First-principles data

Within r²SCAN+rVV10, against HSE06's band edges, the Ag_Mg defect in ordered MgTe0.5Se0.5 (R3m) is found to have an acceptor ionization energy ΔEA from the valence band edge of 1.13 eV and a deepest defect level measured from the nearest band edge of 1.13 eV.

The F_i defect in monoclinic GeP was studied in a hydrogen-like model (on r²SCAN+rVV10's band mass) (remark: a hydrogen-like estimate), where its acceptor ionization energy ΔEA from the valence band edge equals 0.03 eV and its deepest defect level measured from the nearest band edge equals 0.03 eV.

Within r²SCAN, against HSE06's band edges, the Na_Sr defect in Al10Ga4Sr12O32Te (I-4) is found to have an acceptor ionization energy ΔEA from the valence band edge of 1.08 eV and a deepest defect level measured from the nearest band edge of 1.08 eV.